Simulation summary

Formula  Space group  Method  Remark  Net magnetic moment [μB/formula unit]
La2Bi2O7  Fd-3m  r2SCAN meta-GGA  the magnetic order is undecided  0.39
KNbO3  R3  r2SCAN meta-GGA  -  0.00
GeSe2  Fd-3m  r2SCAN+rVV10  -  0.00
1T-Li2NiO2  -  HSE12s  other calculations of this phase find no net moment  2.0
ZrTi4Co  P4/mmm  HSEsol  -  0.41
Fe6BGe2  P-62m  DFT-LDA  -  11.78
V2CoNi5  I4/mmm  GGA-PBEsol  another spin order may be lower  0.99
CuAlI4  I222  HSE06 hybrid DFT  -  0.00
CoSn  P6/mmm  GGA-PBEsol  -  0.00
LaBO3  Pnma  HSE06+D3  -  0.00
PtBe5  P63mc  r2SCAN meta-GGA  -  0.00
BiRu2O6  P-31m  r2SCAN meta-GGA  -  0.00
LiVSeS  P63mc  r2SCAN meta-GGA  -  0.00
WOs2Si2  P-3m1  r2SCAN meta-GGA  -  0.00
La2CuGa3  P6/mmm  r2SCAN+rVV10  -  0.00
Hg2V3F12  C2/m  r2SCAN+U  the magnetic order is undecided  5.00
ScVF6  P-31m  HSE06 hybrid DFT  another spin order may be lower  2.0
HfCoNiIn  F-43m  HSE12s  -  2.0
BaAl2Si2O8  C2/c  r2SCAN meta-GGA  -  0.00
VHf2NbO8  Cmm2  LDA+U  another spin order may be lower  2.00
B2 AgCd  -  r2SCAN+rVV10  -  0.00
VCr2ReB4  Imm2  GGA-PBE  -  0.00
ScNiP  P-62m  r2SCAN meta-GGA  -  0.00
GdScF6  R-3  r2SCAN+rVV10  -  7.00
GdPdBi  F-43m  B3LYP  in its own antiferromagnetic order  0.00
PrFeGe2  P-1  r2SCAN meta-GGA  4f moments left out  0.00
FeCo4Pt  P6/mmm  r2SCAN meta-GGA  -  10.78
Co5Te8  C2/m  GGA-PBEsol  another spin order may be lower  1.10
Sc2Al  P63/mmc  HSE06 hybrid DFT  -  0.68
Ba2HgF6  Cmce  r2SCAN meta-GGA  -  0.00
ScNbNi14  P4/mmm  r2SCAN meta-GGA  -  6.32
Mg2PdGa  P63/mmc  GGA-PBEsol  -  0.00